Computed values

| Crystal | Symmetry | Theory | Remark | Result |
|---|---|---|---|---|
| cubic ZrNi4Ga | F-43m, No. 216 | PBEsol | - | unit cell volume (Z = 4) 301.4 Å³ |
| Cr2FeCoAl8 | I4/mmm | AM05 | not the ground state | unit cell volume (24 atoms) 315.5 Å³ |
| orthorhombic AlBN2 | Amm2, No. 38 | PBE+D3(BJ) | - | unit cell volume (24 atoms) 279.0 Å³; volume per atom 11.63 Å³ |
| tetragonal CeCu2SiGe | I4mm, No. 107 | PBEsol | - | unit cell volume (Z = 2) 164.3 Å³ |
| tetragonal Ca2ScPt4Ge3 | P-4m2, No. 115 | r2SCAN | - | unit cell volume 191.5 Å³; number of atoms in the cell 10; volume per atom 19.15 Å³ |
| tetragonal La2Pd3Sn4Ge | P-4m2, No. 115 | r2SCAN | - | unit cell volume (Z = 1) 232.0 Å³; volume per atom 23.20 Å³ |
| orthorhombic SrRuO3 | Imma, No. 74 | PBEsol | - | unit cell volume 238.1 Å³; number of atoms in the cell 20 |
| rhombohedral Cs2Pt(BrO3)6 | R-3, No. 148 | r2SCAN | - | unit cell volume (hexagonal axes, 81 atoms) 1398 Å³ |
| rhombohedral Ti3Mo3Co7 | R3m, No. 160 | r2SCAN | - | unit cell volume (hexagonal axes) 486.4 Å³; number of atoms in the cell 39 |
| cubic VPd6Au | Fm-3m, No. 225 | r2SCAN | - | unit cell volume (32 atoms) 485.4 Å³; volume per atom 15.17 Å³ |
| monoclinic LaCoC | P21/c, No. 14 | r2SCAN+rVV10 | - | unit cell volume 184.6 Å³; number of formula units Z 4 |
| hexagonal Mg4IrPdIn2 | P-6m2, No. 187 | PBEsol | - | unit cell volume 154.5 Å³; number of atoms in the cell 8; volume per atom 19.31 Å³ |
| monoclinic TlGaSe2 | - | PBE0 | - | unit cell volume 1875 Å³; number of atoms in the cell 64 |
| tetragonal Ti2Pt | I4/mmm, No. 139 | PET-MAD-S 1.6 (machine-learned potential) | - | unit cell volume 95.12 Å³; number of formula units Z 2 |
| orthorhombic TiAu3 | Pmmn, No. 59 | EAM (force field) | - | unit cell volume (8 atoms) 140.4 Å³ |
| tetragonal La4Fe3O10 | I4/mmm, No. 139 | MACE-MPA-0 (machine-learned potential) | - | unit cell volume (34 atoms) 445.3 Å³; volume per atom 13.10 Å³ |